Computed values

Calculations on monoclinic Ag2Cu3NiSn2 (Pm) with GGA-PBE yield a volume of the unit cell (8 atoms) of 126.9 Å³ and a volume per atom of 15.86 Å³.

With PET-MAD-S 1.6 (machine-learned potential), we obtain for monoclinic In2YAlN4 (Cm) a volume of the unit cell of 235.5 Å³ and a number of atoms in the cell of 16.

With r2SCAN meta-GGA, we obtain for orthorhombic Cr2SiB2 (Cmmm) a volume of the unit cell of 87.50 Å³ and a number of atoms in the cell of 10.

Calculations on orthorhombic NbMoO4 (Cmmm) with GGA-PBE yield a volume of the unit cell (Z = 2) of 138.9 Å³.

Calculations on monoclinic Ta4Ru5Rh (C2/m) with r2SCAN meta-GGA yield a volume of the unit cell of 306.8 Å³ and a number of formula units Z of 2.

Calculations on orthorhombic ZnSe2O5 (zinc diselenite) (Pbcn) with r2SCAN meta-GGA yield a volume of the unit cell (Z = 4) of 429.8 Å³.

Calculations on tetragonal TlAu2PO4 (I-42m) with SevenNet-0 (machine-learned potential) yield a volume of the unit cell (16 atoms) of 252.9 Å³.

With PET-OMAD-S (machine-learned potential), we obtain for MgSnSSe (R3m) a volume of the unit cell (hexagonal axes, 12 atoms) of 264.9 Å³.